Calculated properties

## ordered TiGe1.5Si0.5 in No. 51, (001) surface plane, outermost layer Ge, subsurface Ti, pattern: 1 of 2 that end so
r2SCAN results
outer atoms move out from slab middle (Ge): -0.07 Å

## A15 Mo3Al, (100) surface plane, outermost layer a half layer of Mo, subsurface Mo2Al
r2SCAN results
outer atoms move out from slab middle (Mo): -0.17 Å

## TaFeRu2 in No. 225, (111) surface plane, outermost layer a half layer of Fe, subsurface Ru
r2SCAN results
outer atoms move out from slab middle (Fe): -0.17 Å

## MnPt4Zn3 in No. 139, (114) surface plane, outermost layer MnPt4Zn3, subsurface MnPt4Zn3
r2SCAN results
outer atoms move out from slab middle (Zn): 0.07 Å
outer atoms move out from slab middle (Pt): -0.10 Å
outer atoms move out from slab middle (Mn): 0.08 Å

## Zn2GeAs4 in No. 62, (101) surface plane, outermost layer Zn2As, subsurface As
r2SCAN results
outer atoms move out from slab middle (As): 0.09 Å
outer atoms move out from slab middle (Zn): -0.93 Å

## Th2Au in No. 140, (110) surface plane, outermost layer a half layer of Th, subsurface Th
r2SCAN results
outer atoms move out from slab middle (Th): -0.35 Å

## LiCa3OsO6 in R-3c, (11-20) surface, ending in Ca2O2 over Ca
r2SCAN results
outer atoms move out from slab middle (O): -0.05 Å
outer atoms move out from slab middle (Ca): -0.25 Å